Computed values

Within BEEF-vdW, rhombohedral CS<sub>14</sub> in R-3m is found to have a unit cell volume (hexagonal axes) of 1384 Å³ and a number of formula units Z of 3.